With r2SCAN meta-GGA, we obtain for WCrSi4 (P4/mmm, no. 123) a perceptual lightness L* of 74, an a* (CIELAB colour) of -1, a b* value of -2 and a colour coordinate C* (CIELAB) of 3.
With r2SCAN meta-GGA, we obtain for CuAg8 (P-31m, no. 162) a perceptual lightness L* of 96, an a* (CIELAB colour) of 1, a b* value of 10 and a colour coordinate C* (CIELAB) of 10.
Calculations on Y4CBi2 (I4/mmm, no. 139) with r²SCAN+rVV10 yield a perceptual lightness L* of 63, an a* (CIELAB colour) of -2, a b* value of -9 and a colour coordinate C* (CIELAB) of 10.
With r²SCAN+U+rVV10, we obtain for Cs2TlCu2Cl6 (C2/m, no. 12) a perceptual lightness L* of 30, an a* (CIELAB colour) of 8, a b* value of -5 and a colour coordinate C* (CIELAB) of 10.